rhombohedral Al5Ga3N7As (R3m) by r2SCAN -> unit cell volume (hexagonal axes, 48 atoms) 571.2 Å³, volume per atom 11.90 Å³